Calculated properties

* BaTiP₂ (R3̄m, No. 166): DFT (LDA) cell volume V (hexagonal axes, Z = 3) 256.0 Å³
* black dioptase (CuSiO3) (R-3): DFT-r2SCAN unit-cell volume (hexagonal axes, 90 atoms) 1400 Å³
* Si₃C (P3m1, No. 156): DFT-PBEsol volume of the conventional unit cell 57.73 Å³, number of atoms in the cell 4, volume per atom 14.43 Å³
* zinc-blende ZnS (F-43m): DFT-PBEsol volume of the unit cell 153.2 Å³, number of atoms in the cell 8, volume per atom 19.15 Å³
* B27 titanium monosilicide: DFT-PBEsol unit-cell volume 116.0 Å³, number of formula units Z 4
* Hf₂Ti₃Mo₃N₈ (Pm, No. 6): DFT-PBE unit cell volume 167.9 Å³, number of formula units Z 1
* Rh2Pd3Pt3 (Pmmm): DFT-r2SCAN volume of the unit cell (Z = 1) 118.6 Å³, volume per atom 14.83 Å³
* GaSb₇(PO₄)₈ (Cm, No. 8): rev-vdW-DF2 volume of the conventional unit cell (Z = 2) 1324 Å³
* C₁₂H₁₄BN (P1, No. 1): r2SCAN+D4 volume of the unit cell (Z = 1) 259.6 Å³, volume per atom 9.270 Å³
* WSTe (Pm): PET-OMat-S+D3(BJ) (machine-learned potential) volume of the unit cell 126.2 Å³, number of formula units Z 2
* Y2GaSnGe (Cm): DFT (LDA) unit cell volume 222.8 Å³, number of atoms in the cell 10
* In₄NP₃ (R3m, No. 160): GFN1-xTB (tight binding) unit cell volume (hexagonal axes) 584.5 Å³, number of atoms in the cell 24
* Ca2In (Pnma): DFT-r2SCAN unit cell volume 385.2 Å³, number of atoms in the cell 12
* ZnNi₅ (P6̄2m, No. 189): PET-OMat-S (machine-learned potential) unit cell volume 66.98 Å³, number of atoms in the cell 6, volume per atom 11.16 Å³
* RbBC (P6₃/mmc, No. 194): DFT-r2SCAN cell volume (6 atoms) 76.92 Å³
* gallium telluride (R3m, No. 160): PET-OMat-S+D3(BJ) (machine-learned potential) volume of the conventional unit cell (hexagonal axes, Z = 6) 357.2 Å³, volume per atom 29.77 Å³
* Ca₂₄HgSn₃O₃₂ (Pm3̄m, No. 221): r2SCANh volume of the conventional unit cell (Z = 1) 861.0 Å³
* ZrTiCu2 (P4/mmm): EAM (force field) volume of the conventional unit cell 61.36 Å³, number of formula units Z 1
* double perovskite Sr₂CoTeO₆: PBE+U cell volume 260.6 Å³, number of atoms in the cell 20
* TaSiAs (P3₁12, No. 151): rev-vdW-DF2 unit cell volume 141.5 Å³, number of formula units Z 3, volume per atom 15.72 Å³
* SbBNAs (R3m, No. 160): DFT (LDA) unit cell volume (hexagonal axes) 199.7 Å³, number of formula units Z 3
* Mo₂VSe₆ (C2/m, No. 12): rev-vdW-DF2 volume of the unit cell 373.5 Å³, number of formula units Z 2
* YbNiGa4 (Cmcm): DFT-r2SCAN unit cell volume (Z = 4) 398.6 Å³
* BaAg₂PtAu (I4mm, No. 107): DFT-HSE06 cell volume V 235.8 Å³, number of formula units Z 2